Ga2SiS5 (P1) was studied in r²SCAN+rVV10, where its total magnetic moment equals 0.00 μB per formula unit.
Within r²SCAN+U, Na2NiHfO4 (P2/c) is found to have a net magnetic moment of 0.00 μB/formula unit.
BaCaFe (P2₁/m) was studied in PBEsol (remark: another spin order may be lower), where its total spin moment equals 2.04 μB per formula unit.
YAsTe (Pnma) was studied in r2SCAN, where its total magnetic moment per formula unit equals 0.00 μB.
Within HSE06, Y₃AlO₆ (R3̄) is found to have a total spin moment of 0.00 μB per formula unit.
Lu2Mn2Si2C (C2/m) was studied in r2SCAN, where its net moment equals 0.00 μB/formula unit.
Within PBEsol, MoFe₂B₄ (Immm) (remark: other calculations of this phase find no net moment) is found to have a magnetic moment per formula unit of 1.37 μB.
Within r²SCAN+rVV10, chalcopyrite CuAlSe₂ is found to have a magnetic moment of 0.00 μB/formula unit.
Within r2SCAN, spinel CuCr₂Te₄ is found to have a magnetic moment per formula unit of 5.48 μB.
Within MS-PBEl, beta-BiFeO₃ (remark: not the ground state) is found to have a magnetic moment of 4.99 μB per formula unit.
Mn3Pt12In (P4/mmm) was studied in r2SCAN, where its total spin moment per formula unit equals 13.86 μB.
Within r2SCAN, KNaSbOF₅ (P42₁2) is found to have a magnetic moment of 0.00 μB per formula unit.
Within r2SCAN, MnFe₂Pb₃ (Cmmm) (remark: another spin order may be lower) is found to have a magnetic moment of 8.92 μB/formula unit.
Ni₇PdPt₃ (P1) was studied in r2SCAN, where its net magnetic moment equals 7.19 μB/formula unit.
Eu₄Rh₇As₆ (Im3̄m) was studied in PBE+U (remark: another spin order may be lower), where its magnetic moment equals 27.59 μB per formula unit.
Within HISS, FePb₂ (I4/mcm) is found to have a total magnetic moment of 3.00 μB per formula unit.
Cu4TaO4 (P1) was studied in r2SCAN, where its total magnetic moment equals 0.00 μB per formula unit.
Within r2SCAN, FeCr4S8 (F-43m) is found to have a magnetic moment of 6.29 μB per formula unit.
Within r²SCAN+rVV10, Li₄MoO₅ (Cc) is found to have a total magnetic moment of 0.00 μB per formula unit.
Na₄US₅ (I4/m) was studied in r2SCAN, where its total magnetic moment per formula unit equals 0.00 μB.
Within r²SCAN+rVV10, CsK₂BP₂ (I4/mmm) is found to have a total spin moment of 0.00 μB per formula unit.
MgCuZnO3 (P3m1) was studied in PBE, where its total magnetic moment equals 0.48 μB per formula unit.
Within r²SCAN+rVV10, CoO₂ (R3̄m) is found to have a net magnetic moment of 0.00 μB/formula unit.
Mn₅PdGa₃ (P1̄) was studied in r2SCAN (remark: the magnetic order is undecided), where its magnetic moment equals 0.71 μB per formula unit.
inverse spinel Mg₂TiO₄ (Imma) was studied in r2SCAN, where its magnetic moment per formula unit equals 0.00 μB.
Cs2HfI6 (Fm-3m) was studied in r2SCAN, where its net moment per formula unit equals 0.00 μB.
Within r2SCAN, Co₄IrRhSi₂ (P4̄m2) (remark: doubtful: it relaxed to a cell whose proportions differ from the given one's by over 8%; another spin order may be lower) is found to have a magnetic moment per formula unit of 6.53 μB.
MnPt (P4/mmm) was studied in RPBE, where its total magnetic moment equals 0.00 μB per formula unit.
Within PBE, Ti₂VH₆ (P3̄m1) is found to have a net moment per formula unit of 0.00 μB.
Within AM05, CrCu₃ (Fm3̄m) (remark: not the ground state) is found to have a total magnetic moment of 3.45 μB per formula unit.
B1 MnO was studied in PBE+U, where its net moment per formula unit equals 0.00 μB.
LiSrGeSe3 (P-31m) was studied in HSEsol, where its total magnetic moment equals 0.00 μB per formula unit.